Computed values

According to r2SCAN+rVV10, C16H10AuN6NaS6 (P21/c) has a Bader partial charge averaged over Na sites of 0.89 e, a Bader partial charge averaged over Au sites of 0.39 e, a Bader partial charge averaged over C sites of 0.22 e, a Bader partial charge averaged over N sites of -1.38 e, a Bader partial charge averaged over H sites of 0.09 e and a Bader partial charge averaged over S sites of 0.41 e.

At the r²SCAN level, amorphous tantalum lead niobium oxide (Pb/(Ta+Pb+Nb) = 0.36, Nb/(Ta+Pb+Nb) = 0.06) (remark: a learned potential made the glass) shows a static dielectric constant of 20.345.

At the r2SCAN+rVV10 level, cubic GeTe (100)/Ag2SO4 (001) shows a work of separation of 0.59 J m⁻², a shortest nearest-neighbor distance across the interface of 2.07 Å and an interface dipole of -0.68 eV.

At the r2SCAN+U level, triclinic Ni2Mn3CrP6O24 (P1) shows an E_above_hull of 30 meV/atom and a ρ of 3.62 g/cm³.

According to HSE06 + spin-orbit coupling, conduction-band electrons in monoclinic SnCdAsP (Cc) has a Seebeck coefficient S at T = 300 K and doping concentration 1e+18 cm⁻³ of -151 μV K⁻¹ and a Seebeck coefficient S at T = 300 K and doping concentration 1e+19 cm⁻³ of -47 μV K⁻¹.

At the r2SCAN+rVV10 level, the Sr (111)/Nb-terminated Nb2AlC (0001) interface shows a work of separation of 2.09 J m⁻², an adhesion work (no more than twice the surface energy of the metal) of 0.859 J m⁻², a contact angle (CA) of 0 ° and an equilibrium interfacial distance d_0 of 3.00 Å.

According to r²SCAN, LuSc2N3 (P-3m1) has a computed direct band gap of 1.08 eV.

At the r2SCAN+rVV10 with HSE06 band edges level, I41/amd CaCrO4(100) on P-1 Te3SeO8(001) shows a valence band discontinuity ΔE_v (positive if higher in the film) of -0.679 eV and a conduction band discontinuity ΔE_c (positive if higher in the film) of -1.04 eV.

According to HSE, a random solid solution of Hf0.9Zr0.1Se3 (P21/m) has a gap from the valence-band maximum to the conduction-band edge at zone-boundary k = (0.5, 0, −0.5) of 1.01 eV and a gap from the valence-band maximum to the conduction-band edge at zone-boundary k = (0, 0, 0.5) of 1.34 eV.

According to r²SCAN, trigonal AmLi3Sb2 (P-3m1) has a magnetic moment per atom of 0.00 μB per atom.

According to HSE, a neutral missing S atom (next to 1 Ti and 2 Zr) in a sheet of ordered Zr0.75Ti0.25S2 (simulation box of 36 atoms) (remark: doubtful) has a CBM depth below vacuum of 4.97 eV.

At the r2SCAN+rVV10 and HSE06 level, monoclinic C10H10Br4MnN2 (C2/c) shows a low-frequency dielectric constant of 6.3.